Calculated properties

crystal, space group, functional, conventional cell volume [Å³], number of formula units Z
monoclinic Ag6Au5Ga, C2/m, DFT-r2SCAN, 413.8, 2